First-principles data

GGA-PBEsol run on NdAuAl (P-62m), same cell size and shape as NdCuAl finished: net spin moment = 1.12 μB per atom
r²SCAN+rVV10 run on K3Al2H6F3 (P63/m) finished: net spin moment = 0.00 μB per atom
r²SCAN run on orthorhombic Cr3C2 finished: net spin moment = 0.00 μB per atom
OFR2 run on CrPt5As (P4/mmm) finished: net spin moment = 0.47 μB per atom
r²SCAN run on CaReSiO5 (C2/c) finished: net spin moment = 0.00 μB per atom
r²SCAN run on LiCuGaAlS4 (I-4) finished: net spin moment = 0.00 μB per atom
r²SCAN+U+rVV10 run on AgV2Cl8 (C2/m) finished: net spin moment = 0.27 μB per atom
r²SCAN+rVV10 run on Ca3Al2As4 (C2/c) finished: net spin moment = 0.00 μB per atom
r²SCAN run on Sn (P42/ncm) finished: net spin moment = 0.00 μB per atom
HSE06 run on K2ZnGeS4 (C2/c) finished: net spin moment = 0.00 μB per atom
r²SCAN run on Na3SbO (P-1) finished: net spin moment = 0.00 μB per atom
r²SCAN run on MgGa2SiAs4 (I-42m) finished: net spin moment = 0.00 μB per atom